Calculated properties

We ran r2SCAN+rVV10 with HSE06 band edges on MgAl2Se4 on BiITe and found that its conduction-band offset (MgAl2Se4 minus BiITe) is 1.32 eV.
We ran r2SCAN+rVV10 with HSE06 band edges on a WSeTe/In2Se3-oct heterobilayer (remark: unreliable, as it has next to no gap) and found that its conduction-band offset (WSeTe minus In2Se3-oct) is 1.578 eV.
We ran r2SCAN+rVV10 with HSE06 band edges on Mo0.75W0.25Se2 on WSTe and found that its conduction-band offset (Mo0.75W0.25Se2 minus WSTe) is -0.697 eV.
When a PtTe2/Mo0.75W0.25S2 heterobilayer is calculated with r2SCAN+rVV10 with HSE06 band edges, the conduction-band offset (PtTe2 minus Mo0.75W0.25S2) is 0.0838 eV.
We ran r2SCAN+rVV10 with HSE06 band edges on a MoSTe/antimonene heterobilayer and found that its conduction-band offset (MoSTe minus antimonene) is 0.0708 eV.